Compound; Symmetry; Case; Method; Remark; Result; lab value
Zr₆RuN₄; Cmcm; -; DFT-r2SCAN; -; "energy above hull (E_hull) 35 meV/atom; cohesive energy E_c 6.95 eV per atom; DOS at E_F 0.39 per eV per atom; bare Sommerfeld coefficient 10.2 mJ/(mol K²); ρ_calc 7.47 g/cm^3"; -
Sc₂ZnAl₂; P4/mbm; -; DFT-r2SCAN; -; "energy above hull (E_hull) 63 meV/atom; cohesive energy E_c 3.76 eV per atom; DOS at E_F 0.38 per eV per atom; bare Sommerfeld coefficient 4.50 mJ/(mol K²); ρ_calc 3.65 g/cm^3"; -
Sr7CaCo2Fe6O24; Amm2; -; r2SCAN+U; -; "energy above hull (E_hull) 36 meV/atom; DOS at E_F 0.11 per eV per atom; bare Sommerfeld coefficient 10.8 mJ/(mol K²); ρ_calc 5.48 g/cm^3"; -
Y₄US₇; Cm; -; DFT-r2SCAN; -; "energy above hull (E_hull) 32 meV/atom; cohesive energy E_c 5.82 eV per atom; DOS at E_F 0.10 per eV per atom; bare Sommerfeld coefficient 3.0 mJ/(mol K²); ρ_calc 4.86 g/cm^3; heat of formation with spin-orbit effects included -2.262 eV per atom"; -
Y₂ZnAl; P4/mmm; -; DFT-r2SCAN; -; "energy above hull (E_hull) 3 meV/atom; cohesive energy E_c 3.76 eV per atom; DOS at E_F 0.52 per eV per atom; bare Sommerfeld coefficient 4.84 mJ/(mol K²); ρ_calc 4.87 g/cm^3"; -
Ti₅MnFe₆; Immm; -; DFT-r2SCAN; -; "energy above hull (E_hull) 65 meV/atom; cohesive energy E_c 4.70 eV per atom; DOS at E_F 0.86 per eV per atom; bare Sommerfeld coefficient 24.4 mJ/(mol K²); ρ_calc 6.49 g/cm^3"; -
ZrTiAu₈; P4/m; -; PBEsol+DMFT; -; Sommerfeld coefficient 12.05 mJ/(mol K²); -
ScZrRu₂; I4/mmm; -; PBEsol+DMFT; -; Sommerfeld coefficient 4.160 mJ/(mol K²); -
Sc2ZrRu3Ge3; Amm2; -; DFT-r2SCAN; -; "energy above hull (E_hull) 3 meV/atom; cohesive energy E_c 5.77 eV per atom; DOS at E_F 0.38 per eV per atom; bare Sommerfeld coefficient 8.01 mJ/(mol K²); ρ_calc 7.96 g/cm^3"; -
Ba₂SrFeO₆; Fm3̄m; -; r2SCAN+U; -; "energy above hull (E_hull) 109 meV/atom; DOS at E_F 0.51 per eV per atom; bare Sommerfeld coefficient 12.1 mJ/(mol K²); ρ_calc 5.71 g/cm^3"; -
PaCrAl; C2/m; -; DFT-r2SCAN; -; "energy above hull (E_hull) 106 meV/atom; cohesive energy E_c 4.57 eV per atom; DOS at E_F 0.84 per eV per atom; bare Sommerfeld coefficient 5.94 mJ/(mol K²); ρ_calc 9.24 g/cm^3; heat of formation with spin-orbit effects included -0.085 eV per atom"; -
La2Mg3Zn3; R3m; -; DFT-r2SCAN; -; "energy above hull (E_hull) 9 meV/atom; cohesive energy E_c 2.46 eV per atom; DOS at E_F 0.41 per eV per atom; bare Sommerfeld coefficient 7.76 mJ/(mol K²); ρ_calc 4.94 g/cm^3"; -
κ-aluminium oxide (Al2O3); -; -; DFT-r2SCAN; -; "C_v(50 K) 3.0 J/(mol K); C_v(100 K) 17.0 J/(mol K); C_v(200 K) 53.5 J/(mol K); C_v(298 K) 79.0 J/(mol K); C_v(600 K) 109.5 J/(mol K); C_v(1000 K) 119.0 J/(mol K)"; heat capacity 80.73 J/(mol K) (κ, 298.15 K)
HfIrNi; P2₁/m; -; PBEsol+DMFT; -; Sommerfeld coefficient 6.405 mJ/(mol K²); -
LaV₂Ir₂; I4/mmm; -; DFT-r2SCAN; -; "energy above hull (E_hull) 67 meV/atom; cohesive energy E_c 6.11 eV per atom; DOS at E_F 0.60 per eV per atom; bare Sommerfeld coefficient 7.10 mJ/(mol K²); ρ_calc 10.95 g/cm^3; heat of formation with spin-orbit effects included -0.605 eV per atom"; -
ZrFe4Zn; F-43m; -; DFT-r2SCAN; -; "energy above hull (E_hull) 93 meV/atom; cohesive energy E_c 4.36 eV per atom; DOS at E_F 1.25 per eV per atom; bare Sommerfeld coefficient 17.76 mJ/(mol K²); ρ_calc 7.64 g/cm^3"; -
CoMnCrO₄; P4₁22; -; r2SCAN+U; -; "C_v(50 K) 9.8 J/(mol K); C_v(100 K) 37.1 J/(mol K); C_v(200 K) 92.4 J/(mol K); C_v(298 K) 126.0 J/(mol K); C_v(600 K) 159.6 J/(mol K); C_v(1000 K) 168.7 J/(mol K)"; -
Ti₂HfVGe₂; P4̄m2; -; PBEsol+DMFT; -; Sommerfeld coefficient 15.834 mJ/(mol K²); -
LaFeC; Fmmm; -; r2SCAN+rVV10; -; "energy above hull (E_hull) 104 meV/atom; cohesive energy E_c 5.72 eV per atom; DOS at E_F 0.34 per eV per atom; bare Sommerfeld coefficient 2.43 mJ/(mol K²); ρ_calc 6.82 g/cm^3"; -
ZrTiNiSi3; Amm2; -; PBEsol+DMFT; -; Sommerfeld coefficient 12.810 mJ/(mol K²); -
LiCaUF₈; I4̄; -; r2SCAN+U; -; "S_vib at 50 K 26 J/(mol K); S_vib at 100 K 78 J/(mol K); S_vib at 200 K 186 J/(mol K); S_vib at 298 K 273 J/(mol K); S_vib at 600 K 448 J/(mol K); S_vib at 1000 K 584 J/(mol K)"; -
Mg₈Pt₂Ge; Immm; -; DFT-r2SCAN; -; "energy above hull (E_hull) 67 meV/atom; cohesive energy E_c 3.11 eV per atom; DOS at E_F 0.35 per eV per atom; bare Sommerfeld coefficient 9.1 mJ/(mol K²); ρ_calc 5.34 g/cm^3; heat of formation with spin-orbit effects included -0.468 eV per atom"; -
La₃IrAu₂; C2/m; -; DFT-r2SCAN; -; "energy above hull (E_hull) 33 meV/atom; cohesive energy E_c 5.16 eV per atom; DOS at E_F 0.54 per eV per atom; bare Sommerfeld coefficient 7.56 mJ/(mol K²); ρ_calc 9.70 g/cm^3; heat of formation with spin-orbit effects included -0.850 eV per atom"; -
Y₅Ir₂Ga; I4/mcm; -; DFT-r2SCAN; -; "energy above hull (E_hull) 33 meV/atom; cohesive energy E_c 5.44 eV per atom; DOS at E_F 0.86 per eV per atom; bare Sommerfeld coefficient 16.16 mJ/(mol K²); ρ_calc 7.60 g/cm^3; heat of formation with spin-orbit effects included -0.726 eV per atom"; -
Zr₆AlSn; P6̄m2; -; DFT-r2SCAN; -; "energy above hull (E_hull) 34 meV/atom; cohesive energy E_c 5.46 eV per atom; DOS at E_F 0.59 per eV per atom; bare Sommerfeld coefficient 11.20 mJ/(mol K²); ρ_calc 6.62 g/cm^3; heat of formation with spin-orbit effects included -0.340 eV per atom"; -
Sr₄PdIn; C2/c; -; DFT-r2SCAN; -; "energy above hull (E_hull) 63 meV/atom; cohesive energy E_c 2.68 eV per atom; DOS at E_F 0.61 per eV per atom; bare Sommerfeld coefficient 8.58 mJ/(mol K²); ρ_calc 4.11 g/cm^3"; -
zirconium-yttrium amorphous alloy (67 at.% Zr and 33 at.% Y); -; -; DFT-r2SCAN; "a learned potential made the glass; some cells are partly ordered"; "vibrational entropy S_vib at room temperature 5.04 k_B per atom; phonon zero-point energy 22.1 meV/atom"; -
GaSn₂Bi; P4/mmm; -; r2SCAN+rVV10; -; "energy above hull (E_hull) 208 meV/atom; cohesive energy E_c 2.92 eV per atom; DOS at E_F 0.42 per eV per atom; bare Sommerfeld coefficient 4.00 mJ/(mol K²); ρ_calc 8.15 g/cm^3; heat of formation with spin-orbit effects included 0.216 eV per atom"; -
BaCaAuBi; F4̄3m; -; r2SCAN+rVV10; -; "S_vib at 50 K 59.6 J/(mol K); S_vib at 100 K 114.0 J/(mol K); S_vib at 200 K 178.4 J/(mol K); S_vib at 298 K 217.6 J/(mol K); S_vib at 600 K 286.8 J/(mol K); S_vib at 1000 K 337.6 J/(mol K)"; -
samarium oxysulfide (Sm₂O₂S); P3̄m1; -; DFT-r2SCAN; -; "C_v(50 K) 20.5 J/(mol K); C_v(100 K) 53.0 J/(mol K); C_v(200 K) 91.0 J/(mol K); C_v(298 K) 106.5 J/(mol K); C_v(600 K) 119.5 J/(mol K); C_v(1000 K) 123.0 J/(mol K)"; -
BaSr3Ag4; Im-3m; -; DFT-r2SCAN; -; "energy above hull (E_hull) 60 meV/atom; cohesive energy E_c 2.59 eV per atom; DOS at E_F 0.78 per eV per atom; bare Sommerfeld coefficient 14.72 mJ/(mol K²); ρ_calc 5.64 g/cm^3"; -
RuIr3; Pm-3m; on the lattice of ZrIr3; PBEsol+DMFT; -; Sommerfeld coefficient 10.628 mJ/(mol K²); -